formula; symmetry; system; functional; remark; result; experimental value
ScCo4Sn4Ge2; I-42m; -; r²SCAN; -; "mean Bader effective charge QB of Sc 1.57 e; mean Bader effective charge QB of Co -0.48 e; mean Bader effective charge QB of Sn 0.16 e; mean Bader effective charge QB of Ge -0.14 e"; -
Ru(TeO3)2; P2_1/c; at 300 K; r²SCAN; -; "phononic part of the thermal conductivity 4.7 W/(m K); kL (no isotope scattering) 4.8 W/(m K); κ_lat (grain size 100 nm) 3.1 W/(m K); lattice thermal diffusivity αL 2.4 mm²/s; CV per unit volume 1.93 MJ/(m³ K); anharmonic phonon linewidth as a percentage of phonon frequency (weighted by heat capacity) 1.6"; -
Sr2YAlS5; Cmc21; electrons; HSE06 + SOC; -; "(S²σ/τ)_max at T = 300 K 3.8 ×10¹⁰ W/(m K² s); (S²σ/τ)_max at T = 600 K 11 ×10¹⁰ W/(m K² s); (S²σ/τ)_max at T = 900 K 18 ×10¹⁰ W/(m K² s)"; -
C18H22N4O6; P-1; -; HSE06; -; calculated band gap Eg 4.48 eV; -
3R-WSe2; R3m; at 600 K; r²SCAN+rVV10; -; "lattice thermal conductivity κL in the a direction 27 W/(m K); phonon thermal conductivity along b 27 W/(m K); lattice thermal conductivity along the c axis 1.0 W/(m K)"; -
YBiO3; R3c; at 300 K; r²SCAN; -; "lattice thermal conductivity κL in the a direction 3.4 W/(m K); phonon thermal conductivity along b 3.4 W/(m K); lattice thermal conductivity along the c axis 3.5 W/(m K)"; -
Pd(SeO3)2; P21/c; -; r²SCAN; -; static dielectric constant ε0 9.0; -
MgHgZn2Te4; Amm2; +1% biaxial strain in the (010) plane; PBEsol; -; "ΔE vs. the undeformed cell 1.403 meV atom⁻¹; ⟨σ∥⟩ (tension positive) 0.783 GPa"; -
MnCu14Au; Amm2; -; r²SCAN; -; "per-atom electron population of the occupied Mn(3d) states 5.6; band center ε_3d − EF of occupied Mn states -3.46 eV; per-atom electron population of the occupied Cu(3d) states 9.8; band center ε_3d − EF of occupied Cu states -2.99 eV; per-atom electron population of the occupied Au(5d) states 9.7; band center ε_5d − EF of occupied Au states -5.71 eV"; -
TaPtGe; Pnma; -; PET-OMat-S (machine-learned potential); -; frequency of the lowest Γ-point optical mode (negative values denote imaginary frequencies) 46.59 cm^-1; -
Tl3I2Br; Immm; -; r²SCAN+rVV10; -; E_f -0.77 eV/atom; -
Nd(HSeO3)(SeO3)·2H2O; P2_12_12_1; -; r²SCAN+rVV10; -; "in-plane me* 3.7 m_e; m*_DOS (electrons) 4.4 m_e; effective conduction band density of states (300 K) 2.3e+20 cm⁻³; energy separation to the next conduction band 0.00 eV; effective mass (holes) 6.5 m_e; in-plane hole mass 7.0 m_e"; -
InVF4; C2/c; -; r²SCAN+U; -; magnetic moment per atom 0.00 μB/atom; -
SiC (silicon carbide); P3m1; +3% biaxial strain in the (11-20) plane, other dimensions held; GW (G₀W₀@HSE06); -; calculated band gap Eg 2.78 eV; unstrained SiC (4H, P63mc): band gap 3.26 eV (indirect)
FePtSb6; C2/m; -; r²SCAN+rVV10; -; "E above hull 0.0 meV atom⁻¹; cohesive energy of the solid 3.68 eV/atom; mass per unit volume 8.36 g/cc; spin-orbit-corrected formation energy per atom -0.198 eV/atom"; -
orthorhombic Ca3GeO(121) on a rhombohedral Y6WO12(01-12) substrate; -; -; r²SCAN+rVV10 with HSE06 band edges; -; "valence band lineup (Ca3GeO measured from Y6WO12) 4.74 eV; conduction band lineup (Ca3GeO measured from Y6WO12) 0.930 eV"; -
Y8Cu7MgO20; P1; -; r²SCAN; -; electron effective mass 36.00 m_e; -
MgFeSn2O6; P1; at 300 K; r²SCAN+U; -; "median mean free path of heat carriers 75 nm; median velocity of the phonons responsible for heat conduction 3.4 km s⁻¹; median relaxation time τ of the heat carriers 17 ps"; -
La8SiP3Cl4; R-3m; -; r²SCAN+rVV10; -; "electric field gradient (EFG) Vzz at silicon nuclei 0.91 ×10²¹ V/m²; η of the EFG at Si 0.00; electric field gradient (EFG) Vzz at phosphorus nuclei 1.28 ×10²¹ V/m²; η of the EFG at P 0.19"; -
BSeF; R3m; -; r²SCAN+rVV10; -; "vibrational Helmholtz free energy at 50 K 73 meV atom⁻¹; vibrational Helmholtz free energy at 100 K 70 meV atom⁻¹; vibrational Helmholtz free energy at 200 K 58 meV atom⁻¹; vibrational Helmholtz free energy at 298 K 39 meV atom⁻¹; vibrational Helmholtz free energy at 600 K -55 meV atom⁻¹; vibrational Helmholtz free energy at 1000 K -234 meV atom⁻¹"; -
SiSb4Se7; P-3m1; -; PET-MAD-S 1.6 (machine-learned potential); doubtful: it includes the strain energy of another functional's geometry; E_f -0.19 eV/atom; -
Rb2Tl2GeO4; P21/m; -; r²SCAN + SOC; -; "hole-band spin splitting 0.00 meV; linear spin-splitting coefficient for holes 0.00 eV Å; conduction band spin-splitting energy 0.00 meV; conduction-band spin-splitting constant α 0.00 eV Å"; -
SrCa4Zn; P4/mmm; -; r²SCAN; -; "cohesive energy of the solid 1.99 eV/atom; mass per unit volume 2.26 g/cc"; -
ordered CdTe0.5S0.5; R3m; -; r²SCAN+rVV10; -; "degree of flatness of the equilibrium particle shape 1; Wulff-averaged surface energy 0.37 J/m^2"; -